DFT results

At the r2SCAN+rVV10 level, Sb2F13 in P-1 shows a principal EFG component Vzz at the Sb site of 10.5 ×10²¹ V/m², an EFG asymmetry parameter η at the Sb site of 0.19, a magnitude of CQ(Sb) of 137 MHz and a maximum antimony nuclear quadrupole resonance (NQR) frequency of 40.9 MHz.
At the r2SCAN+U level, CrTiWO6 in P4_2nm shows an average volume per atom of 10.6 Å^3/atom.
According to r2SCAN, MnSb3 in Pnma has a principal EFG component Vzz at the Mn site of -1.25 ×10²¹ V/m², an EFG asymmetry parameter η at the Mn site of 0.80, a magnitude of CQ(Mn) of 9.96 MHz and a maximum manganese nuclear quadrupole resonance (NQR) frequency of 2.72 MHz.
At the r2SCAN + SOC level, SrCrCuAs2 in I-4m2 shows a mL(Cu) with spins along the c direction of 0.005 μB and a Cu orbital moment for magnetization along the a axis of 0.004 μB.
At the HSE06 + SOC level, the interface of Ge with Si0.78125Ge0.09375Sn0.125, (001) orientation, at the in-plane lattice constant of Ge0.96875Sn0.03125 shows a hole barrier from the first layer into the second layer of 0.391 eV, a calculated band gap Eg of the first layer of 0.665 eV and a calculated band gap Eg of the second layer of 0.636 eV.
At the r2SCAN + SOC level, Fe2CoIr5 in I4/mmm shows a mL(Fe) with spins along the c direction of 0.094 μB and a Fe orbital moment for magnetization along the a axis of 0.082 μB.
At the r2SCAN level, MoNi5 in P-62m shows an average volume per atom of 11.2 Å^3/atom.
At the r2SCAN with HSE06 band edges level, the MgAg/6H-SiC(0001) interface (remark: this method failed its lab check) shows an electron injection barrier of 1.13 eV and a hole injection barrier of 1.78 eV.
According to HSE06 + SOC, conduction electrons in Te4O9 in R-3 has a S (900 K, doping 1e+18 cm⁻³) of -648 μV K⁻¹, a S (900 K, doping 1e+19 cm⁻³) of -450 μV K⁻¹, a S (900 K, doping 1e+20 cm⁻³) of -255 μV K⁻¹ and a S (900 K, doping 1e+21 cm⁻³) of -81 μV K⁻¹.
According to PBEsol, pyrite-type NiS2 in Pa-3 has a formation energy of -0.36 eV atom⁻¹. When NiS2 (Pa-3) is measured, the formation enthalpy is -131.4 kJ/mol (298 K).
According to r2SCAN+U shifted to the HSE06 gap, CaNi2O4 in I41/amd has a calculated absorption onset relative to the band gap of 0.42 eV, a direct absorption onset at α = 10 μm⁻¹ of 2.59 eV, an α_dir(589 nm) of 0.00 per μm and a photovoltaic efficiency limit of a 0.5 μm film from direct optical transitions of 11.2 %.
At the r2SCAN level, YPtGe in P-6m2 shows a formation energy of -1.19 eV atom⁻¹.